DFT results

## Ir4B (Cmcm)
r2SCAN meta-GGA results
V/N: 13 A^3/atom